Calculated properties

Formula & Symmetry & Method & Result \\
\hline
arsenopyrite-type RhSb$_{2}$ & - & PBEsol+DMFT & electronic heat capacity coefficient γ 0.267 mJ/(mol K²) \\
Ga$_{11}$RhSr & C2/m & r2SCAN meta-GGA & energy above hull 141 meV/atom; cohesive energy 3.15 eV/atom; states at Fermi level 0.33 per eV per atom; unenhanced Sommerfeld coefficient 10.1 mJ/(mol K²); density 6.61 g/cm³ \\